r2SCAN+rVV10 run on C11H19NO8 (P21) finished: volume of the conventional unit cell (Z = 2) = 641.9 Å³
r2SCAN meta-GGA run on MnLiS2 (I41/amd) finished: unit-cell volume (32 atoms) = 520.6 Å³
r2SCAN meta-GGA run on ZnRhY6 (I4/mmm) finished: conventional cell volume = 440.6 Å³, number of formula units Z = 2, volume per atom = 27.54 Å³
rMS-RPBEl run on LuY2Mg3 (P4/mmm) finished: unit-cell volume (6 atoms) = 165.1 Å³, volume per atom = 27.51 Å³
DFT (PBEsol) run on HfSnO4 (Cmmm) finished: volume of the conventional unit cell = 150.1 Å³, number of formula units Z = 2
DFT-LDA run on Ca2H2BrI (P4mm) finished: cell volume (6 atoms) = 117.8 Å³, volume per atom = 19.64 Å³
r2SCAN meta-GGA run on Co4B3 (C2/c) finished: unit cell volume = 230.7 Å³, number of formula units Z = 4
PET-MAD-S 1.6 (machine-learned potential) run on alpha-Ti (P63/mmc) finished: conventional cell volume = 34.89 Å³, number of atoms in the cell = 2
DFT-LDA run on matlockite PbFCl finished: conventional cell volume = 115.9 Å³, number of formula units Z = 2
r2SCAN meta-GGA run on tetragonal CsO2 (I4/mmm) finished: unit cell volume (6 atoms) = 138.2 Å³
MS-B86bl run on Ti4CuInC2 (P-6m2) finished: conventional cell volume = 112.3 Å³, number of atoms in the cell = 8
SG4 run on In3GaAs3Bi (R3m) finished: cell volume V (hexagonal axes) = 694.3 Å³, number of formula units Z = 3, volume per atom = 28.93 Å³
r2SCAN+rVV10 run on marcasite-type OsSb2 finished: conventional cell volume = 128.7 Å³, number of atoms in the cell = 6
DFT (PBEsol) run on OsRuAs4 (P2/m) finished: unit cell volume (6 atoms) = 100.4 Å³, volume per atom = 16.73 Å³
PET-OMat-S (machine-learned potential) run on Al2Ga2NSb3 (R3m) finished: unit cell volume (hexagonal axes, Z = 3) = 609.3 Å³
DFT (PBE) run on Na3Sb (Pmm2) finished: volume of the unit cell (Z = 1) = 115.6 Å³